Computed values

Within r²SCAN, Ba2PdRhN2 (space group Pmmm) is found to have a resistivity at 300 K of a square wire 8 nm wide in r2SCAN of 6.1 μΩ cm.

Within PBE, CrCsBr4 (space group #15) is found to have a net magnetic moment of 0.5 μB/atom.